{"formula": "zinc blende BSb", "xc": "PET-MAD-S 1.6 (machine-learned potential)", "volume per atom [Å^3/atom]": 18}
{"formula": "Nb6SnPb", "sg": "Pm-3", "xc": "PBEsol", "volume per atom [Å^3/atom]": 18}